{"formula": "PdNiCo4Y6", "sg": "#139", "xc": "DFT (r2SCAN)", "remark": "another spin order may be lower", "total magnetic moment per formula unit [μB]": 2.3}
{"formula": "Tl2C6S", "sg": "#166", "xc": "r2SCAN+rVV10", "total magnetic moment per formula unit [μB]": 0.00}
{"formula": "GaCdTlCs2Se4", "sg": "#19", "xc": "hybrid DFT (HSE06)", "total magnetic moment per formula unit [μB]": 0.00}
{"formula": "Mo5Er", "sg": "#123", "xc": "DFT-PBEsol", "remark": "another spin order may be lower", "total magnetic moment per formula unit [μB]": 2.63}